Calculated properties

Calculations on the (121) surface of LaAl4 in Imma with r²SCAN yield a r2SCAN E<sub>ads</sub>(N<sub>2</sub>, molecular) of -0.90 eV.
Calculations on the (10-11) Mn<sub>3</sub>CoSi<sub>4</sub> surface in R3 with r²SCAN yield a r2SCAN E<sub>ads</sub>(N<sub>2</sub>, molecular) of -0.41 eV.